Calculated properties

1. TaAl in Cmmm: DFT (PBEsol) cell volume 65.47 Å³, number of atoms in the cell 4
2. LiIr₂B₂ in I4/mmm: r2SCAN meta-GGA cell volume 114.5 Å³, number of atoms in the cell 10